Calculated properties

Q: What does DFT-r2SCAN give for CuZnS2 (R3m, No. 160)?
A: The unscreened plasma energy of free electrons is 3.67 eV, the least unscreened plasma energy over polarisations is 3.12 eV, the lowest plasmon is 2.01 eV, the width of clear window above plasmon is 2.17 eV, the plasmonic quality −ε1/ε2 at 633 nm is 0.39 and the sunlight absorbed by an opaque piece is 50 %.

Task: estimate the r2SCAN+rVV10 result for BaCl4 (P-1, No. 2).
Answer: formation energy -1.86 eV per atom

Q: What does DFT-r2SCAN give for Ti6CN5 (C2/m, No. 12)?
A: The superconducting gap is 0.52 meV, the gap spread is 57 %, the London penetration depth is 45 nm, the coherence length is 150 nm, the Sommerfeld coefficient with phonon enhancement is 15 mJ/(K² mol of formula units) and the states of both spins at Fermi level is 0.34 per eV per atom.

Task: estimate the r2SCAN + SOC result for NbCoRhCu (F-43m, No. 216).
Answer: orbital moments (spins along c, Co) 0.049 μB and orbital moments (spins along a, Co) 0.046 μB

Q: What does DFT-r2SCAN give for Y3RuGa3Si2 (P-62m, No. 189)?
A: The volume is 19.3 Å³ per atom.

Q: What does r2SCAN with HSE06 band edges give for a Li atom occupying a Sr lattice site in SrCu2GeSe4 (Ama2, No. 40) (under the most favorable growth conditions for the defect)?
A: The formation energy with Fermi level in mid gap is 0.54 eV.

Q: What does DFT-PBEsol give for ordered Ta0.5Nb0.5OI3 (Cm, No. 8) (remark: doubtful: it includes the strain energy of another functional's geometry)?
A: The energy of mixing from NbOI3 and TaOI3 in the C2/m structure is -0.226 meV/atom.

Task: estimate the DFT-r2SCAN result for Hf5In2 (C2/m, No. 12).
Answer: field gradient Vzz (In) 9.45 ×10²¹ V/m², field gradient's asymmetry (In) 0.97, quadrupole coupling size (In) 176 MHz and highest NQR line (In) 27.1 MHz

Task: estimate the r2SCAN+rVV10 with HSE06 band edges result for a Si atom occupying a Ga lattice site in GaPoBr (P2_1/c, No. 14).
Answer: zero phonon line (hole capture at charge 0) 1.51 eV, relaxation energy (hole capture at charge 0) 0.48 eV, mean phonon energy (hole capture at charge 0) 15 meV, lower bound on the Huang Rhys factor (hole capture at charge 0) 32.9, classical barrier to nonradiative capture (hole capture at charge 0) 0.56 eV and emission peak if radiative (hole capture at charge 0) 1.03 eV

Q: What does DFT-r2SCAN give for ordered MgHfPt2Sb0.5As1.5 (C2, No. 5)?
A: The density is 10.81 g/cm³, the mean distance to the nearest neighbour is 2.650 Å, the lattice constant a is 8.693 Å, the lattice constant b is 12.38 Å, the lattice constant c is 6.126 Å and the β of the conventional cell is 134.4 °.

Q: What does DFT-r2SCAN give for FeCo2 (C2/m, No. 12)?
A: The magnetisation is 2.29 T and the spin polarisation at Fermi level is -61 %.

Q: What does r2SCAN+rVV10 give for C8H8CdN6S2 (P21/c)?
A: The gap slope with pressure is -110 meV/GPa, the calculated gap slope with log volume is 1.74 eV, the calculated least direct gap slope with log volume is 1.66 eV and the hydrostatic bulk modulus is 15.7 GPa.